Calculated properties

GGA-PBEsol gives LaPbO2Cl [I4mm] an orientationally averaged effective hole mass (harmonic average) of 1.641 mₑ, a polycrystalline shear modulus in the Voigt-Reuss-Hill approximation of 21.92 GPa, a Hill-averaged Young's modulus of 54.90 GPa, an elastic stiffness coefficient c11 of 108.0 GPa and an elastic stiffness coefficient c12 of 46.29 GPa.